| crystal | space group | case | theory | remark | CBM depth below vacuum [eV] |
|---|---|---|---|---|---|
| stannite Cu2MnSnSe4 | I-42m | (103) surface, ending in Cu over Se and Sn, from the bulk band edges | HSE06 | - | 4.70 |
| Mg2OS | Pmmn, no. 59 | (010)-oriented surface, outermost layer Mg2OS, subsurface Mg2OS, from the bulk band edges | HSE06 | - | 0.90 |
| Mo2S2SeTe | - | sheet | PBEsol | doubtful | 3.60 |
| IrAsTe | P2_1/c, no. 14 | (010)-oriented surface, 12.3 Å thick | r2SCAN | - | 4.73 |
| Ga2SeTe2 | Cc, no. 9 | (010)-oriented surface, 10.5 Å thick | HSE06 | - | 4.15 |
| K2MgH4 | I4/mmm, no. 139 | (001)-oriented surface, 6.7 Å thick | HSEsol | - | 0.63 |
| Tl2Sn2S3 | C2/c | (100) surface, ending in half a plane of S over TlSn, from the bulk band edges | r2SCAN+rVV10 | - | 4.28 |
| MnInF3 | P-1 | (100) surface, ending in In over F, from the bulk band edges | r2SCAN+U+rVV10 | - | 3.36 |
| BiCr3(BO3)4 | R32 | (11-23) surface, ending in 2 O over half a plane of O, B (out of BO) and 2 Cr, from the bulk band edges | HSE06 | - | 2.57 |
| double perovskite Ca2NiWO6 | - | (001)-oriented surface, outermost layer Ca2O2, subsurface 2 O, from the bulk band edges | r2SCAN+U | - | 1.41 |
| BiAlO3 | - | (100) film, about 8 Å thick (on the ordered crystal's own axes), with La for the outermost Bi | HSEsol | - | 2.48 |
| Ba2TiS4 | P2_1/m, no. 11 | (10-1)-oriented surface, outermost layer Ba, subsurface S, from the bulk band edges | HSE06 | - | 1.66 |
| VOF2 | Imm2 | sheet, 1 layer | LDA+U | - | 5.83 |
| trirutile magnesium bismuthate | - | (100)-oriented surface, outermost layer 3 O, subsurface Bi2Mg, from the bulk band edges | r2SCAN | - | 7.97 |
| BaAl2O4 (barium aluminate) | P6_322, no. 182 | (0001)-oriented surface, outermost layer BaO, subsurface Al, from the bulk band edges | HSE06 | - | 0.50 |
| Cu2InGaSe4 | I-4, no. 82 | (102)-oriented surface, outermost layer a half-occupied layer of Se, subsurface Se, from the bulk band edges | r2SCAN | - | 4.82 |
| WSSe | Pmma, no. 51 | free-standing 2D crystal, 2-layer-thick film | r2SCAN | - | 3.87 |
| Ag2ZnSnS4 | I-42m | (101) surface, ending in S over Sn, from the bulk band edges | r2SCAN | - | 5.34 |
| KNaRu2O6 | C2/c | (001) surface, 3.4 Å film | HSE06 | not the ground state; doubtful: a missing or small moment may come from starting with too little spin, or none | 3.80 |
| AuRuF6 | R-3, no. 148 | (11-20)-oriented surface, outermost layer F, subsurface F, F and AuRu, from the bulk band edges | HSE06 | - | 7.62 |
| GaAl3BAs5 | Imm2, no. 44 | (100)-oriented surface, 7.7 Å thick | HSE06 | - | 4.32 |
| ZrMo2Se4Te2 | Cm, no. 8 | free-standing 2D crystal, thickness 1 layer | HSE06+D3(BJ) | doubtful | 4.86 |
| Cs3Rb2I5 | C2/m, no. 12 | (100)-oriented surface, 15.3 Å thick | LDA | - | 2.24 |
| Cs2Te2 | Pbam, no. 55 | (110)-oriented surface, outermost layer Cs, subsurface Te, from the bulk band edges | r2SCAN+rVV10 | - | 1.12 |
| Sr6BiFe(BO3)6 | R-3, no. 148 | (31-42)-oriented surface, outermost layer 2 O, subsurface O, from the bulk band edges | r2SCAN+U | - | 3.06 |
| Cd6Se5Te | P31m, no. 157 | (10-10)-oriented surface, 6.5 Å thick | N12 | - | 3.71 |
| BaMnPtO6 | P312, no. 149 | (11-20)-oriented surface, 5.1 Å thick | r2SCAN | - | 5.79 |
| CaSn2O3 | Pnma | sheet, 2 layers | r2SCAN+D3(BJ) | - | 3.04 |
| OsBiSe | P21/c | (010) surface, 12.8 Å film | HISS | - | 4.38 |
| LaY7O12 | C2/c, no. 15 | (011)-oriented surface, outermost layer 3 O, subsurface 6 O, from the bulk band edges | HSE06 | - | 1.09 |
| Zn2SiO4 (zinc silicate) | I-42m, no. 121 | (101)-oriented surface, outermost layer O, subsurface Zn, from the bulk band edges | HSE06 | - | 3.72 |
| monoclinic Gd2MoO6 | - | (110)-oriented surface, outermost layer O, subsurface O, O, Mo, 2 O, Gd and O, from the bulk band edges | HSE06 | - | 5.15 |